Computed values

r2SCAN+rVV10 with HSE06 band edges run on Na₂S₅(110) (Pnma)/Ca₂SnO₄(010) (Pbam) junction finished: ΔEv (Na₂S₅ relative to Ca₂SnO₄) = 1.14 eV, ΔEc (Na₂S₅ relative to Ca₂SnO₄) = -0.55 eV
r2SCAN+rVV10 run on F-43m CdSe(111)A on P-3m1 Ge2Sb2Te5(0001) finished: interface separation energy = 0.365 J/m^2, d_min (film–substrate) = 3.19 Å, interface dipole potential = 0.402 eV
r²SCAN run on intermetallic Ta₄MoFe₃ (space group #47) finished: Vzz(Mo) = -6.30 ×10²¹ V/m², quadrupole asymmetry parameter for molybdenum = 0.60, unsigned quadrupole coupling constant (QCC) of Mo = 3.35 MHz, highest nuclear quadrupole resonance frequency of molybdenum = 0.947 MHz
r2SCAN+rVV10 and r2SCAN run on magnesium aluminum selenide (Mg₂Al₂Se₅) (space group #164) finished: Raman shift of the strongest line = 74 cm-1, percentage of the total Raman spectral area in the strongest line = 52, Raman efficiency of the strongest peak = 1300 ×10⁻⁹ per cm per sr, sum of the scattering efficiencies of all Raman lines = 2500 ×10⁻⁹ per cm per sr, average high-frequency dielectric constant ε∞ = 5.38
HISS run on PdPt2Sb2 (space group R-3m) finished: lowest optical-branch frequency at the BZ center (negative for an imaginary mode) = 67.97 cm-1
r²SCAN run on intermetallic Ca₃Ni₂Ga₄ (space group #12) finished: Vzz(Ni) = -2.26 ×10²¹ V/m², quadrupole asymmetry parameter for nickel = 0.65, unsigned quadrupole coupling constant (QCC) of Ni = 8.84 MHz, highest nuclear quadrupole resonance frequency of nickel = 4.72 MHz
r2SCAN with HSE06 band edges run on Ge(SeO₃)₂ (space group #14), Cl-for-O substitution (Cl_O), crystallographic site 4e, x/a = 0.29, y/b = 0.71, z/c = 0.59 finished: E(0/1+) - E_VBM = 2.81 eV, E_CBM - E(0/1+) = 3.02 eV, E(1-/0) - E_VBM = 4.06 eV, E_CBM - E(1-/0) = 1.77 eV
vdW-DF-cx run on intermetallic NbRh (space group #123), +3.6% shear, axes [100] and [001] finished: lowest optical-branch frequency at the BZ center (negative for an imaginary mode) = 146.8 cm-1